Computed values

DFT (r2SCAN) gives Sc$_4$GaTeSe$_2$ (P2/m) an unscreened Drude ħω_p of 3.35 eV, a minimum Drude plasma frequency over polarization directions of 2.86 eV, a lowest plasmon excitation energy of 17.21 eV, a solar absorptance at zero transmittance of 56 %, a daylight transmittance of a 10 nm film of 44 % and a spectral extent of optical hyperbolicity of 0.00 eV.
DFT (r2SCAN) predicts that BaCa2Au3 (Cmmm) has an unscreened Drude ħω_p of 5.15 eV, a minimum Drude plasma frequency over polarization directions of 4.97 eV, a lowest plasmon excitation energy of 10.27 eV, a plasmonic FOM (−Re ε/Im ε) at 633 nm of 0.91, a solar absorptance at zero transmittance of 39 % and a daylight transmittance of a 10 nm film of 63 %.
DFT (r2SCAN) gives Ta$_6$Nb$_5$Rh (Immm) an unscreened Drude ħω_p of 6.04 eV, a minimum Drude plasma frequency over polarization directions of 5.53 eV, a lowest plasmon excitation energy of 14.17 eV, a plasmonic FOM (−Re ε/Im ε) at 633 nm of 0.34, a solar absorptance at zero transmittance of 33 % and a daylight transmittance of a 10 nm film of 22 %.
DFT (r2SCAN) gives Ba$_2$Ni$_3$Si$_5$ (Ibam) an unscreened Drude ħω_p of 2.34 eV, a minimum Drude plasma frequency over polarization directions of 0.76 eV, a lowest plasmon excitation energy of 12.49 eV, a solar absorptance at zero transmittance of 53 %, a daylight transmittance of a 10 nm film of 32 % and a spectral extent of optical hyperbolicity of 0.32 eV.
DFT (r2SCAN) predicts that MnPd$_7$Sb$_2$ (I4/mmm) has an unscreened Drude ħω_p of 5.02 eV, a minimum Drude plasma frequency over polarization directions of 4.66 eV, a plasmonic FOM (−Re ε/Im ε) at 633 nm of 0.26, a solar absorptance at zero transmittance of 38 %, a daylight transmittance of a 10 nm film of 23 % and a spectral extent of optical hyperbolicity of 0.00 eV.
DFT (r2SCAN) predicts that Au$_4$ZnAl$_2$ (Pbam) has an unscreened Drude ħω_p of 6.27 eV, a minimum Drude plasma frequency over polarization directions of 6.05 eV, a lowest plasmon excitation energy of 11.83 eV, a plasmonic FOM (−Re ε/Im ε) at 633 nm of 0.40, a solar absorptance at zero transmittance of 30 % and a daylight transmittance of a 10 nm film of 21 %.
DFT (r2SCAN) gives Zr$_5$Pt (Cmmm) an unscreened Drude ħω_p of 3.70 eV, a minimum Drude plasma frequency over polarization directions of 2.97 eV, a lowest plasmon excitation energy of 15.44 eV, a plasmonic FOM (−Re ε/Im ε) at 633 nm of 0.30, a solar absorptance at zero transmittance of 35 % and a daylight transmittance of a 10 nm film of 23 %.
DFT (r2SCAN) gives Hf$_4$Pd (I4/mmm) an unscreened Drude ħω_p of 3.71 eV, a minimum Drude plasma frequency over polarization directions of 3.44 eV, a lowest plasmon excitation energy of 16.36 eV, a plasmonic FOM (−Re ε/Im ε) at 633 nm of 0.14, a solar absorptance at zero transmittance of 40 % and a daylight transmittance of a 10 nm film of 27 %.
DFT (r2SCAN) gives CaCu$_6$Ga$_6$ (Immm) an unscreened Drude ħω_p of 5.32 eV, a minimum Drude plasma frequency over polarization directions of 4.67 eV, a lowest plasmon excitation energy of 14.17 eV, a plasmonic FOM (−Re ε/Im ε) at 633 nm of 0.36, a solar absorptance at zero transmittance of 30 % and a daylight transmittance of a 10 nm film of 16 %.
DFT (r2SCAN) predicts that LaCuAs (P6$_3$/mmc) has an unscreened Drude ħω_p of 3.17 eV, a minimum Drude plasma frequency over polarization directions of 2.47 eV, a lowest plasmon excitation energy of 13.86 eV, a solar absorptance at zero transmittance of 57 %, a daylight transmittance of a 10 nm film of 30 % and a spectral extent of optical hyperbolicity of 0.03 eV.
DFT (r2SCAN) gives Sc$_2$InGa (P4/mmm) an unscreened Drude ħω_p of 3.79 eV, a minimum Drude plasma frequency over polarization directions of 3.51 eV, a lowest plasmon excitation energy of 13.54 eV, a solar absorptance at zero transmittance of 46 %, a daylight transmittance of a 10 nm film of 24 % and a spectral extent of optical hyperbolicity of 0.00 eV.
DFT (r2SCAN) predicts that MnRuBe$_4$ (F$\bar{4}$3m) has an unscreened Drude ħω_p of 3.84 eV, a lowest plasmon excitation energy of 21.28 eV, a solar absorptance at zero transmittance of 45 %, a daylight transmittance of a 10 nm film of 14 % and an average interband dielectric loss factor ε″ over the 800–2500 nm band of 30.
DFT (r2SCAN) predicts that HfTiNi (Cmcm) has an unscreened Drude ħω_p of 4.12 eV, a minimum Drude plasma frequency over polarization directions of 4.01 eV, a lowest plasmon excitation energy of 15.31 eV, a plasmonic FOM (−Re ε/Im ε) at 633 nm of 0.16, a solar absorptance at zero transmittance of 39 % and a daylight transmittance of a 10 nm film of 22 %.
DFT (r2SCAN) gives La$_2$GaSi$_2$ (C2/m) an unscreened Drude ħω_p of 2.38 eV, a minimum Drude plasma frequency over polarization directions of 2.20 eV, a lowest plasmon excitation energy of 13.39 eV, a solar absorptance at zero transmittance of 48 %, a daylight transmittance of a 10 nm film of 27 % and a spectral extent of optical hyperbolicity of 0.00 eV.
r2SCAN+rVV10 gives Bi$_2$AsP (R3m) an unscreened Drude ħω_p of 1.56 eV, a minimum Drude plasma frequency over polarization directions of 1.44 eV, a lowest plasmon excitation energy of 16.06 eV, an interband absorption edge of 0.77 eV, a solar absorptance at zero transmittance of 49 % and a daylight transmittance of a 10 nm film of 15 %.
DFT (r2SCAN) gives Zr$_3$Pd$_2$Zn (P4/mmm) an unscreened Drude ħω_p of 4.28 eV, a minimum Drude plasma frequency over polarization directions of 3.76 eV, a lowest plasmon excitation energy of 12.65 eV, a plasmonic FOM (−Re ε/Im ε) at 633 nm of 0.47, a solar absorptance at zero transmittance of 37 % and a daylight transmittance of a 10 nm film of 33 %.